Calculated properties

ilmenite-type MgSnO3 (R-3) by Boltzmann equation in the hybrid HSE06 => coherence (tunnelling) conductivity normalised to total κ<sub>L</sub> at room temperature (HSE06 + BTE) 2.33 %, highest-to-lowest directional ratio of lattice thermal conductivity κ<sub>l</sub> at room temperature obtained by solving the BTE with HSE06 1.10, LTC in the most thermally resistive direction at room temperature from the phonon Boltzmann equation at the HSE06 level 11.99 W/mK, HSE06 mean relative line width of the phonon modes at room temperature from the Peierls-Boltzmann equation 1.35 %, κ<sub>l</sub>,avg (HSE06, T = 300 K) 12.8 W/mK [experimental value: MgSnO3 (phase not stated): thermal conductivity 0.0808 W/(cm K), or 8.08 W/(m K) (321.7 K, bulk density 5.18 g/cm3, water absorption 0.26%)]
Ga3O3N (R-3m) by Boltzmann equation in the hybrid HSE06 => coherence (tunnelling) conductivity normalised to total κ<sub>L</sub> at room temperature (HSE06 + BTE) 4.00 %, highest-to-lowest directional ratio of lattice thermal conductivity κ<sub>l</sub> at room temperature obtained by solving the BTE with HSE06 1.01, LTC in the most thermally resistive direction at room temperature from the phonon Boltzmann equation at the HSE06 level 14.28 W/mK, HSE06 mean relative line width of the phonon modes at room temperature from the Peierls-Boltzmann equation 2.10 %, κ<sub>l</sub>,avg (HSE06, T = 300 K) 14.3 W/mK
triclinic AgGa<sub>2</sub>Si<sub>2</sub>AsP<sub>4</sub> (P1, #1) by Boltzmann equation in the hybrid HSE06 => coherence (tunnelling) conductivity normalised to total κ<sub>L</sub> at room temperature (HSE06 + BTE) 0.47 %, highest-to-lowest directional ratio of lattice thermal conductivity κ<sub>l</sub> at room temperature obtained by solving the BTE with HSE06 1.14, LTC in the most thermally resistive direction at room temperature from the phonon Boltzmann equation at the HSE06 level 11.69 W/mK, HSE06 mean relative line width of the phonon modes at room temperature from the Peierls-Boltzmann equation 0.68 %, direction-averaged lattice thermal conductivity κ<sub>lat</sub> at room temperature from the HSE06 phonon BTE 12.55 W/mK, directionally averaged HSE06 κ<sub>L</sub> at room temperature with 50 nm grains 2.8 W/mK
tetragonal magnesium gold oxide MgAu<sub>2</sub>O<sub>4</sub> (I4<sub>1</sub>/amd, #141) by Boltzmann equation in the hybrid HSE06 => coherence (tunnelling) conductivity normalised to total κ<sub>L</sub> at room temperature (HSE06 + BTE) 1.30 %, highest-to-lowest directional ratio of lattice thermal conductivity κ<sub>l</sub> at room temperature obtained by solving the BTE with HSE06 8.58, LTC in the most thermally resistive direction at room temperature from the phonon Boltzmann equation at the HSE06 level 5.13 W/mK, mean relative phonon linewidth at room temperature (HSE06) 1.1 %, κ<sub>l</sub>,avg (HSE06, T = 300 K) 31.06 W/mK
orthorhombic HfAsTe (Immm, #71) by Boltzmann equation in the hybrid HSE06 => coherence (tunnelling) conductivity normalised to total κ<sub>L</sub> at room temperature (HSE06 + BTE) 0.53 %, HSE06 mean relative line width of the phonon modes at room temperature from the Peierls-Boltzmann equation 0.30 %
tetragonal yttrium scandium gallium oxide Y<sub>2</sub>Sc<sub>2</sub>Ga<sub>2</sub>O (I4/mmm, #139) by Boltzmann equation in the hybrid HSE06 => coherence (tunnelling) conductivity normalised to total κ<sub>L</sub> at room temperature (HSE06 + BTE) 0.85 %, HSE06 mean relative line width of the phonon modes at room temperature from the Peierls-Boltzmann equation 0.84 %